DFT results

We ran DFT (r2SCAN) on Mn₂Fe₃Al₃ (space group Cm) and found that its volume of the conventional unit cell (16 atoms) is 208.8 Å³ and its volume per atom is 13.05 Å³. When Pd2SnS3 (space group P-3m1) is calculated with DFT (r2SCAN), the volume of the conventional unit cell (Z = 2) is 232.6 Å³ and the volume per atom is 19.38 Å³. We ran DFT (r2SCAN) on GdSiBO₅ (space group P3₁) and found that its volume of the conventional unit cell is 257.3 Å³, its number of atoms in the cell is 24 and its volume per atom is 10.72 Å³. When C6H18CoHgN4S5Sb2 (space group P-1) is calculated with r2SCAN+rVV10, the volume of the conventional unit cell is 854.7 Å³ and the number of formula units Z is 2. We ran optB88-vdW on RuRhZnSn (space group F4̄3m) and found that its volume of the conventional unit cell (16 atoms) is 244.9 Å³ and its volume per atom is 15.30 Å³. We ran PET-OMat-S (machine-learned potential) on SrInP (space group P4/nmm) and found that its volume of the conventional unit cell is 177.6 Å³ and its number of formula units Z is 2. We ran DFT (r2SCAN) on Mg₃InAl (space group Pnma) and found that its volume of the conventional unit cell is 419.4 Å³, its number of formula units Z is 4 and its volume per atom is 20.97 Å³. When ScSbF6 (space group Pna21) is calculated with r2SCAN+rVV10, the volume of the conventional unit cell is 480.0 Å³, the number of formula units Z is 4 and the volume per atom is 15.00 Å³.